DFT results

According to r2SCAN meta-GGA, LiTa$_2$N$_3$ (P6$_3$/mcm, #193) has a unit cell volume of 241.9 Å³, a number of formula units Z of 4 and a volume per atom of 10.08 Å³.
At the r2SCAN+rVV10 level, RbF (Pm$\bar{3}$m, #221) shows a unit cell volume of 37.42 Å³, a number of atoms in the cell of 2 and a volume per atom of 18.71 Å³.
According to r2SCAN meta-GGA, TlBi$_2$CuS$_4$ (R3m, #160) has a unit cell volume (hexagonal axes, 24 atoms) of 590.4 Å³.
At the DFT-LDA level, Cs$_2$KHfOF$_5$ (I4mm, #107) shows a unit cell volume of 363.5 Å³ and a number of atoms in the cell of 20.
At the MACE-MPA-0 (machine-learned potential) level, Sc$_2$Ir$_3$In$_2$ (Cm, #8) shows a unit cell volume of 263.0 Å³, a number of atoms in the cell of 14 and a volume per atom of 18.79 Å³.
At the HSE06 hybrid DFT level, HfZr$_3$Nb$_2$N$_6$ (P$\bar{6}$m2, #187) shows a unit cell volume of 135.6 Å³ and a number of formula units Z of 1.
According to DFT (PBEsol), MnCdCu$_4$Si$_2$Se$_8$ (Pm, #6) has a unit cell volume of 344.5 Å³ and a number of atoms in the cell of 16.
At the PBE+D3(BJ) level, AgAlSi$_2$N$_4$ (I$\bar{4}$, #82) shows a unit cell volume of 169.8 Å³ and a number of formula units Z of 2.
According to MACE-MPA-0 (machine-learned potential), CaAgPO4 (I-4) has a unit cell volume (Z = 2) of 242.7 Å³ and a volume per atom of 17.34 Å³.
At the PET-MAD-S 1.6 (machine-learned potential) level, ordered Sn$_{0.5}$Si$_{0.5}$ (Cmc2$_1$, #36) shows a unit cell volume (8 atoms) of 219.2 Å³.
At the PET-OMat-S (machine-learned potential) level, SnSi5C2 (Pmm2) shows a unit cell volume of 119.2 Å³ and a number of formula units Z of 1.
At the PET-OMat-S (machine-learned potential) level, Ni$_2$CuMg$_3$ (P$\bar{3}$m1, #164) shows a unit cell volume (Z = 1) of 86.89 Å³ and a volume per atom of 14.48 Å³.
According to r2SCAN meta-GGA, CaCdSn (P$\bar{6}$2m, #189) has a unit cell volume (9 atoms) of 238.3 Å³.
At the r2SCAN meta-GGA level, V$_7$Ru$_6$B$_8$ (P6/m, #175) shows a unit cell volume (Z = 1) of 213.8 Å³.
At the r2SCAN meta-GGA level, Rh$_3$Co (Pm$\bar{3}$m, #221) (remark: doubtful) shows a unit cell volume (Z = 1) of 53.29 Å³.
At the DFT-LDA level, rock-salt LaAs (Fm$\bar{3}$m, #225) shows a unit cell volume (Z = 4) of 223.3 Å³.